Simulation summary

## Cu2Ga2Te3S (space group C2), holes
HSE06 + SOC results
Seebeck coefficient at 600 K (doping 1e+18 per cm³): 562 μV/K
Seebeck coefficient at 600 K (doping 1e+19 per cm³): 367 μV/K
Seebeck coefficient at 600 K (doping 1e+20 per cm³): 189 μV/K
Seebeck coefficient at 600 K (doping 1e+21 per cm³): 76 μV/K

## CH3O7PrS (space group P43)
r²SCAN+rVV10 results
electron mass (in the ab plane): 36 m_e
electron mass (along c): 2.6 m_e

## hexagonal BaPd6As4 (space group P-6m2)
r2SCAN results
calculated band gap: 0.00 eV

## RbEuSiS4 (space group P212121)
r²SCAN+rVV10 results
elastic constant (C11): 50.5 GPa
elastic constant (C12): 13.0 GPa
elastic constant (C13): 12.2 GPa
elastic constant (C23): 11.4 GPa
elastic constant (C33): 45.1 GPa

## orthorhombic NaB(OH)4 (space group P2_12_12_1)
r2SCAN results
remark: signs depend on the cell's orientation
piezoelectric strain coefficient (d14): 9.0 pC/N
piezoelectric strain coefficient (d25): 28.9 pC/N
piezoelectric strain coefficient (d36): 10.4 pC/N

## NbTiSi4 (space group Amm2)
PBEsol results
bulk modulus: 154 GPa

## MgHgSn2P4 (space group I-4)
r²SCAN+rVV10 shifted to the HSE06 gap results
calculated onset above band gap: 0.05 eV
onset of direct absorption at 10 per μm: 2.35 eV
direct absorption at 589 nm: 6.1 per μm
efficiency of an ideal solar cell 0.5 μm thick by direct absorption: 31.1 %

## tetragonal CoNi5As (space group P4/mmm)
r2SCAN results
log moment slope with log volume: 0.85
hydrostatic bulk modulus: 189 GPa

## monoclinic TlGa(SeO4)2 (space group C2/m)
r2SCAN results
field gradient Vzz (Tl): -6.67 ×10²¹ V/m²
field gradient's asymmetry (Tl): 0.46
field gradient Vzz (Ga): 1.54 ×10²¹ V/m²
field gradient's asymmetry (Ga): 0.97
quadrupole coupling size (Ga): 6.35 MHz
highest NQR line (Ga): 3.64 MHz

## triclinic Ti4SnO10 (space group P-1)
evGW0 results
calculated band gap: 3.90 eV

## tetragonal CdP2 (space group I4_122)
r2SCAN results
bulk modulus: 53 GPa

## tetragonal CdCrPa2O8 (space group I-4)
r2SCAN results
magnetisation: 0.15 T

## orthorhombic Ba2InSbSe5 (space group Cmc2_1), Te dopant on a Sb site (TeSb)
r²SCAN+rVV10 with HSE06 band edges results
remark: further charges may be stable; By its imaginary polar vibration the perfect crystal would distort at 0 K, and these numbers are for the undistorted form
zero phonon line (hole capture at charge -1): 0.79 eV
relaxation energy (hole capture at charge -1): 0.54 eV
mean phonon energy (hole capture at charge -1): 12 meV
lower bound on the Huang Rhys factor (hole capture at charge -1): 44.6
classical barrier to nonradiative capture (hole capture at charge -1): 0.03 eV

## tetragonal Ti2NbRh3 (space group P4/mmm)
PBEsol+DMFT results
largest lasting moment of a d shell in the paramagnet: 0.157 μB
largest instantaneous moment of a d shell: 1.741 μB
mass enhancement of the quasiparticles: 1.170

## MoSi2 on an AlAs(110) substrate
r²SCAN with HSE06 band edges results
remark: this method failed a lab check: a barrier's change between two contacts on one III–V crystal; this method failed a lab check: a barrier's change between two nitrides or other such compounds on Si or Ge
electron barrier: 0.92 eV
hole barrier: 1.07 eV

## rhombohedral BaZrAs2 (space group R3m)
r²SCAN+rVV10 results
nearest neighbours (Zr–As): 2.77 Å
nearest neighbours (Ba–As): 3.20 Å